DFT results

| formula | space group | system | functional | atomic volume [Å³ per atom] |
|---|---|---|---|---|
| Sr4As2ClBr | No. 10 | P2/m order with 46% unlike pairs | r2SCAN | 32 |
| Co2CdGe2 | P-3m1 | - | SevenNet-l3i5 (machine-learned potential) | 15 |
| AgNiF6 | No. 148 | - | r²SCAN+U | 12 |
| Ca4N2S | No. 62 | - | r²SCAN+rVV10 | 18 |
| HfZrPdZn | No. 99 | - | r2SCAN | 18 |
| HgIn4Te3 | No. 13 | - | r²SCAN+rVV10 | 29 |
| bismuth telluride iodide | No. 156 | - | vdW-DF3-opt2 | 38 |
| Mg2CdWO6 | No. 4 | - | r2SCAN | 11 |